Simulation summary

Formula & Space group & Theory & Remark & Result \\
\hline
KRbSrCd2S4 & Cm & r²SCAN & - & cell volume V 510.8 Å³; number of atoms in the cell 18 \\
NaHS & P21/m & PET-OMat-S (machine-learned potential) & - & volume of the unit cell (6 atoms) 105.2 Å³ \\
Ni2GeSi & P21/m & PBEsol & - & volume of the conventional unit cell 99.81 Å³; number of formula units Z 2 \\
Fe2RhSi & F-43m & r²SCAN & - & volume of the unit cell 192.0 Å³; number of formula units Z 4 \\
CrRuIr4 & C2/m & r²SCAN & - & volume of the unit cell 166.3 Å³; number of atoms in the cell 12 \\
Mg3Zn2Se5 & I-4m2 & MACE-MPA-0 (machine-learned potential) & - & volume of the unit cell 514.7 Å³; number of atoms in the cell 20 \\
lead aluminate (PbAl2O4) & Ama2 & HSE06 & - & cell volume (28 atoms) 401.5 Å³; volume per atom 14.34 Å³ \\
Ba3Ga2Ge2 & Immm & r²SCAN & - & unit-cell volume (14 atoms) 437.0 Å³ \\
rock-salt CdTe & Fm-3m & PBEsol & doubtful & cell volume V (8 atoms) 216.8 Å³ \\
SiO2 & I4/m & r²SCAN & - & unit-cell volume 225.5 Å³; number of atoms in the cell 24 \\
PbLaO2Br & Cmcm & r²SCAN & - & conventional cell volume (Z = 4) 430.6 Å³; volume per atom 21.53 Å³ \\
Cs2ScAgCl6 & I4/mmm & vdW-DF-C09 & - & cell volume (Z = 2) 536.6 Å³ \\
HfZrO4 & P4/mmm & r²SCAN & - & unit-cell volume (6 atoms) 64.88 Å³; volume per atom 10.81 Å³ \\
HfRuRh2B & P4/mmm & r²SCAN & - & conventional cell volume 68.51 Å³; number of formula units Z 1 \\
LuAgSn & P6_3mc & r²SCAN+SOC & - & cell volume V (Z = 2) 136.4 Å³ \\
HfZrN2 & R-3m & PBEsol & - & volume of the unit cell (hexagonal axes) 139.0 Å³; number of atoms in the cell 12 \\
In2SnTe3 & P3m1 & r²SCAN+rVV10 & - & unit-cell volume 421.9 Å³; number of atoms in the cell 12 \\
Mn2Pt5Zn & Pbam & PBEsol & - & unit-cell volume (16 atoms) 229.5 Å³ \\
Mg2Zn2SnGe3O12 & R3 & rigid-ion Morse (force field) & - & volume of the unit cell (hexagonal axes) 612.0 Å³; number of formula units Z 3 \\
Pr2Zr2O5S2 & I4/mmm & PET-OMat-S+D3(BJ) (machine-learned potential) & - & cell volume V (22 atoms) 386.0 Å³; volume per atom 17.54 Å³ \\
Hg3CrO6 & P3121 & r²SCAN & - & volume of the unit cell 451.5 Å³; number of atoms in the cell 30; volume per atom 15.05 Å³ \\
LuTaN2 & P6_3/mmc & r²SCAN & - & cell volume V (Z = 2) 92.40 Å³; volume per atom 11.55 Å³ \\
TlYZnS3 & Cmcm & r²SCAN+rVV10 & - & conventional cell volume 577.7 Å³; number of atoms in the cell 24 \\
h-ScN & P63/mmc & PET-MAD-S 1.6 (machine-learned potential) & - & unit cell volume (4 atoms) 53.26 Å³ \\
MgCd3Te4 & Amm2 & r²SCAN+rVV10 & - & volume of the conventional unit cell (16 atoms) 548.5 Å³ \\
Co5Zn4 & I4/mmm & r²SCAN & - & cell volume V 216.5 Å³; number of formula units Z 2; volume per atom 12.03 Å³ \\
Pd5Cu2 & C2/m & PBE & - & conventional cell volume 202.4 Å³; number of formula units Z 2 \\
Mg2Au2Sn & P4/mbm & r²SCAN & - & unit cell volume 195.0 Å³; number of atoms in the cell 10 \\
Sr2Pd6Ga & C2/m & HSE06 & - & unit-cell volume 347.9 Å³; number of formula units Z 2 \\
Hf2NbPt & Fm-3m & PBEsol & - & unit-cell volume (Z = 4) 286.2 Å³ \\
K4CdP2 & R-3m & SevenNet-l3i5 (machine-learned potential) & - & cell volume (hexagonal axes, 21 atoms) 769.2 Å³; volume per atom 36.63 Å³ \\
Re2Co & P63/mmc & PBE & - & unit cell volume 81.72 Å³; number of atoms in the cell 6 \\